Ia-3 Gd2O3(110) on P42/mnm MgF2(100) was studied in r2SCAN+rVV10 with HSE06 band edges (remark: 4f levels left out), where its valence offset (film less substrate) equals 3.83 eV and its conduction offset (film less substrate) equals -0.406 eV. orthorhombic AlSbSe₃ (space group Cmc2₁) was studied in r2SCAN+rVV10, where its mean Bader charge (Al) equals 2.20 e, its mean Bader charge (Sb) equals 1.06 e and its mean Bader charge (Se) equals -1.09 e. MoTa2VC3 (space group R3m) was studied in HSE06, where its density of states within about 0.2 eV of the Fermi level equals 0.329 states/eV per atom. monoclinic Ba₄PoI₄(110) surface (space group C2/m) (9.2 Å film) was studied in r2SCAN+SOC, where its surface electron affinity equals 2.39 eV. Within r2SCAN, LuZnSn2 (space group P4/nmm) is found to have an electron phonon coupling lambda of 0.66, a three lowest branches share of lambda of 45 %, a superconducting temperature of 1.4 K, a superconducting temperature anisotropic of 1.4 K, a superconducting temperature by McMillan's formula of 1.7 K and a superconducting temperature by Allen and Dynes formula of 1.8 K. trigonal YInTe₂ (space group P3m1) was studied in r2SCAN+rVV10 shifted to the HSE06 gap, where its refractive index at 589 nm (across c) equals 3.53 and its refractive index at 589 nm (along c) equals 4.51. Within r2SCAN+rVV10, monoclinic C₂H₁₆B₉N (space group P2₁) is found to have an electrons per atom (filled shells, C 2p) of 2.7, a band centre from the valence band top (filled shells, C 2p) of -6.00 eV, an electrons per atom (filled shells, H 1s) of 0.8, a band centre from the valence band top (filled shells, H 1s) of -4.27 eV, an electrons per atom (filled shells, B 2p) of 2.4 and a band centre from the valence band top (filled shells, B 2p) of -3.81 eV. tetragonal BaHgAsH (space group P4/nmm) (-1% biaxial strain in the (001) plane) was studied in PET-MAD-S 1.6 (machine-learned potential), where its volume equals 23.2 Å³ per atom. Within TASK, CsKCa2As2 (space group P4mm) is found to have a hole mass (harmonic mean over directions) of 1.064 m_e. triclinic RbSiTe₃ (space group P-1) was studied in r2SCAN+rVV10, where its energy above hull equals 13 meV/atom, its cohesive energy equals 3.15 eV/atom, its density equals 4.50 g/cm³ and its formation energy with spin-orbit coupling equals -0.515 eV/atom. Within r2SCAN, Hf6Co7Al16 (space group Fm-3m) is found to have a vibrational free energy (50 K) of 44 meV/atom, a vibrational free energy (100 K) of 42 meV/atom, a vibrational free energy (200 K) of 29 meV/atom, a vibrational free energy (298 K) of 7 meV/atom, a vibrational free energy (600 K) of -101 meV/atom and a vibrational free energy (1000 K) of -304 meV/atom. Within r2SCAN with HSE06 band edges, a lanthanum antisite on the tantalum site in monoclinic LaTaO₄ (space group P2₁/c) (remark: further charges may be stable) is found to have a transition level above valence band (0/-1) of 1.26 eV, a transition level below conduction band (0/-1) of 3.76 eV, a transition level above valence band (-1/-2) of 1.39 eV and a transition level below conduction band (-1/-2) of 3.64 eV. Within r2SCAN, tetragonal FePdTeO₆(110) surface (space group P4₂nm) (outermost layer a half-occupied layer of O, subsurface 2 O, from the bulk band edges) is found to have a surface ionization energy of 6.59 eV. orthorhombic YAl₄ (space group Imma) was studied in r2SCAN, where its reflectance (450 nm) equals 68 %, its reflectance (550 nm) equals 66 %, its reflectance (633 nm) equals 67 % and its reflectance (650 nm) equals 67 %. Within LDA, trigonal Cd₅HgSe₃Te₃ (space group P3m1) is found to have a volume of 30.0 Å³ per atom. Within r2SCAN, hexagonal Zr₆PdP₂ (space group P-62m) is found to have an interband ε2 (3 eV) of 13 and an interband ε2 (5 eV) of 11.